Task: estimate the r2SCAN result for monoclinic MgPdF₅ (space group Cm).
Answer: total spin moment 0.00 μB/formula unit

Task: estimate the r2SCAN result for orthorhombic Li₄PbO₄ (space group Cmcm).
Answer: total spin moment 0.00 μB/formula unit

Task: estimate the r2SCAN result for tetragonal Ni₈Sb (space group I4/mmm).
Answer: total spin moment 3.75 μB/formula unit

Q: What does r²SCAN+rVV10 give for γ-TiAl (remark: in its own antiferromagnetic order)?
A: The total spin moment is 0.00 μB/formula unit.